Calculated properties

| compound | space group | method | result |
|---|---|---|---|
| C₆H₄N₂O₄ | No. 14 | r2SCAN+rVV10 | distance to the convex hull 597 meV per atom; cohesive energy 4.89 eV atom⁻¹; calculated density 1.76 g/cm^3 |
| Pd₈TaV₂ | No. 12 | r²SCAN | average Bader volume per Ta atom 12.8 Å³; average Bader volume per V atom 10.4 Å³; average Bader volume per Pd atom 16.2 Å³ |